DFT results

When Na2CuF4 (space group P21/c, #14) is calculated with r²SCAN+U, the hull distance is 0.0 meV per atom and the density is 3.68 g/cc.
We ran r²SCAN+rVV10 on Fm-3m ZrB12(111) on Fm-3m Ag(111) and found that its shortest film–substrate distance is 2.28 Å.
When a (10-10)-oriented Zr2NiP2 surface (space group P63/mmc, #194) (9.7 Å slab) is calculated with r²SCAN+SOC, the computed E_gap is 0.00 eV.
When Sb (space group Im-3m) is calculated with r²SCAN+rVV10, the absorptive part of the interband relative permittivity at 3 eV is 7.8 and the absorptive part of the interband relative permittivity at 5 eV is 4.0.
We ran r2SCAN meta-GGA on LaHgSi (space group Cmcm, #63) and found that its partial DOS of La 5d states at E_F per eV and La atom is 0.59, its partial DOS of La 4f states at E_F per eV and La atom is 0.12, its partial DOS of Hg 5d states at E_F per eV and Hg atom is 0.011 and its partial DOS of Si 3p states at E_F per eV and Si atom is 0.16.
We ran r2SCAN meta-GGA on a (114)-oriented Sc4NiIr3 surface (space group I4/mmm, #139) (remark: on (114), O next to Ni and Sc, H to Ir) and found that its DFT-r2SCAN energy of side-by-side H2O dissociation products is -2.94 eV.
We ran r²SCAN+rVV10 shifted to the HSE06 gap on Ba2Sr2P2O (space group I4/mmm, #139) and found that its computed absorption onset relative to the band gap is 0.02 eV, its direct absorption onset at α = 10 μm⁻¹ is 2.84 eV, its direct optical absorption coefficient α at λ = 589 nm is 5.1 per μm and its η_max of an ideal 0.5 μm thick solar cell (direct transitions only) is 31.6 %.
We ran r2SCAN meta-GGA on Sc2SbTe (space group R3m, #160) and found that its density of states within about 0.2 eV of the Fermi energy is 0.684 states/eV per atom, its average band velocity magnitude at E_F is 2.889 10⁵ m/s, its direction-averaged ω_p is 2.780 eV, its ω_p (basal plane) is 3.175 eV, its intraband plasma frequency ω_p (E ∥ c) is 1.738 eV and its ρ × λ (directional average) is 20.65 10⁻¹⁶ Ω m².
When P4/mmm MnIr(110) on C2/c GdNbO4(010) is calculated with r²SCAN+rVV10 (remark: this method failed a lab check: work of separation), the interfacial work of separation is 1.56 J/m².
We ran r²SCAN+U+rVV10 on Cu2CdTe3O8Cl2 (space group P2/c, #13) and found that its largest local spin moment inside an integration sphere is 0.70 Bohr magnetons and its energy of the most stable non-altermagnetic spin configuration with respect to the most stable altermagnetic one is -6.6 meV per magnetic atom.
When YZrNi2 (space group P21/m) is calculated with r2SCAN meta-GGA, the mean E_vac for a set of vacancies is 1.83 eV.
When CH10AlFN2O6P2 (space group Cmcm, #63) is calculated with r²SCAN+rVV10 and r²SCAN, the Froehlich coupling parameter of the electron polaron is 2.50, the E_b (electron polaron) is 191 meV, the electron polaron effective mass is 0.93 m_e, the hole Fröhlich parameter α_h is 9.23 and the mean energy of the longitudinal polar phonons is 74 meV.
When S on Te's site in Cu2ZnSiTeS3 (space group Cm) (in the growth that favours it most) is calculated with r²SCAN with HSE06 band edges (remark: Its formation energy is below zero at every Fermi level, so either the crystal takes up this defect in bulk, or a competing phase that would limit it isn't listed), the defect formation energy at mid-gap is -0.14 eV.
We ran r2SCAN meta-GGA on As_Ga–Sn_Ga in GaAs and found that its pairing energy (As_Ga^{+2} + Sn_Ga^{+1} ⇌ (As_Ga–Sn_Ga)^{+3}, positive if bound) is -0.51 eV, its pairing energy (As_Ga^{+1} + Sn_Ga^{+1} ⇌ (As_Ga–Sn_Ga)^{+2}, positive if bound) is -0.27 eV and its pairing energy (As_Ga^{0} + Sn_Ga^{+1} ⇌ (As_Ga–Sn_Ga)^{+1}, positive if bound) is -0.02 eV.
When ordered In0.75Al0.25N (space group Cm, #8) is calculated with r2SCAN meta-GGA, the Kurtz–Perry effective second-harmonic generation coefficient d_KP is 22.6 pm/V, the largest nonlinear optical coefficient d with fundamental and second harmonic polarised in the same direction is 34.1 pm/V and the Miller's ratio is 0.119 pm/V.
We ran optB88-vdW on C22H12N2O2S (space group P-1, #2) (remark: doubtful) and found that its average electron effective mass is 5.36 m_e.